Computed values

formula	symmetry	functional	result
Zr<sub>2</sub>PdGe<sub>2</sub>	No. 127	r2SCAN	conventional cell volume 178.8 Å³; number of formula units Z 2
K<sub>2</sub>ReCl<sub>2</sub>F<sub>4</sub>	No. 136	r2SCAN	unit cell volume (Z = 2) 400.0 Å³
LiAgSnN<sub>2</sub>	No. 115	SevenNet-l3i5 (machine-learned potential)	cell volume V (Z = 1) 72.47 Å³
ZrVP	No. 189	AM05	volume of the conventional unit cell (9 atoms) 134.3 Å³; volume per atom 14.92 Å³
In<sub>2</sub>O<sub>3</sub>	No. 62	MACE-MPA-0 (machine-learned potential)	unit cell volume 247.7 Å³; number of formula units Z 4; volume per atom 12.39 Å³
NbC	No. 221	MS2	volume of the unit cell 84.29 Å³; number of formula units Z 3
ThCr2Si2-type BaPd<sub>2</sub>As<sub>2</sub>	-	PBE	cell volume V 217.7 Å³; number of formula units Z 2
Cu<sub>2</sub>GaIn<sub>3</sub>	No. 115	MACE-MPA-0 (machine-learned potential)	unit cell volume 124.2 Å³; number of formula units Z 1; volume per atom 20.71 Å³
Cd2Zn2Hg2S3Se3	P1	Stillinger-Weber (force field)	unit cell volume 295.5 Å³; number of formula units Z 1
Ta<sub>2</sub>HfNbV<sub>2</sub>C<sub>4</sub>	No. 6	revTPSS	cell volume 121.1 Å³; number of atoms in the cell 10
LaInSe<sub>2</sub>	No. 160	SevenNet-l3i5 (machine-learned potential)	unit cell volume (hexagonal axes, 12 atoms) 398.1 Å³; volume per atom 33.17 Å³
TaMoCN	No. 156	PBE	cell volume V 43.09 Å³; number of atoms in the cell 4
Mg<sub>4</sub>SSe<sub>3</sub>	No. 160	PET-MAD-S 1.6 (machine-learned potential)	unit cell volume (hexagonal axes, 24 atoms) 610.2 Å³; volume per atom 25.43 Å³
BaO	No. 216	r2SCAN	unit cell volume 207.8 Å³; number of atoms in the cell 8
Mg<sub>4</sub>Mn<sub>3</sub>S<sub>6</sub>Se	No. 160	HSE06	conventional cell volume (hexagonal axes, 42 atoms) 973.8 Å³; volume per atom 23.18 Å³
Nb<sub>3</sub>V<sub>3</sub>Pt<sub>2</sub>	No. 155	MACE-MPA-0 (machine-learned potential)	unit cell volume (hexagonal axes, Z = 3) 379.4 Å³; volume per atom 15.81 Å³
Ba<sub>5</sub>Cd	No. 12	HSE06	unit-cell volume (12 atoms) 688.7 Å³
WIr<sub>5</sub>Al<sub>4</sub>	No. 123	PET-OMat-S (machine-learned potential)	cell volume 139.8 Å³; number of formula units Z 1; volume per atom 13.98 Å³
HfMo2O8	P-3m1	r²SCAN+rVV10	unit-cell volume (Z = 1) 168.6 Å³
BaSr<sub>3</sub>Ti<sub>4</sub>O<sub>12</sub>	No. 123	MACE-MPA-0 (machine-learned potential)	unit cell volume (20 atoms) 249.5 Å³
WCo<sub>4</sub>Cu	No. 216	EAM (force field)	unit cell volume (Z = 4) 296.0 Å³
GeH<sub>3</sub>Cl	No. 36	HSE06+D3	unit cell volume (Z = 4) 340.5 Å³
CaMg5P4	P-3m1	r2SCAN	unit cell volume (Z = 1) 204.9 Å³
LaCoSi	No. 129	r2SCAN	cell volume V 121.3 Å³; number of formula units Z 2; volume per atom 20.22 Å³
Sr4Zr2SnPbO12	P4/m	SevenNet-0 (machine-learned potential)	conventional cell volume 289.4 Å³; number of atoms in the cell 20; volume per atom 14.47 Å³
MoIrAu	P21/m	TM	unit-cell volume (6 atoms) 91.86 Å³
V<sub>2</sub>Ga	No. 139	HSE06	cell volume V (6 atoms) 81.74 Å³
In<sub>2</sub>AlGa<sub>5</sub>P<sub>6</sub>As<sub>2</sub>	No. 6	PBEsol	unit-cell volume 353.0 Å³; number of formula units Z 1; volume per atom 22.06 Å³
Mg<sub>3</sub>Ir<sub>2</sub>Ag	No. 123	r2SCAN	unit cell volume (Z = 1) 94.14 Å³
Ru<sub>3</sub>NiAl<sub>4</sub>	No. 47	MACE-MPA-0 (machine-learned potential)	cell volume (Z = 1) 105.8 Å³
PbO<sub>2</sub>	No. 2	PBEsol	conventional cell volume (Z = 17) 791.5 Å³
TaNbC2	R-3m	PET-OMAD-S (machine-learned potential)	cell volume V (hexagonal axes) 131.9 Å³; number of formula units Z 3; volume per atom 10.99 Å³